{"formula": "BaCuScSe3", "sg": "P21/m", "xc": "PET-MAD-S 1.6 (machine-learned potential)", "unit cell volume [Å³]": 302.3, "number of atoms in the cell": 12}
{"formula": "ordered PbSe0.5Te0.5", "sg": "R-3m", "xc": "LDA", "unit-cell volume (hexagonal axes, 12 atoms) [Å³]": 364.5, "volume per atom [Å³]": 30.37}